{"formula": "amorphous W62Zn38 alloy", "xc": "r²SCAN", "remark": "a learned potential made the glass; some cells are partly ordered", "Kubo-Greenwood resistivity at 300 K [uOhm cm]": 186}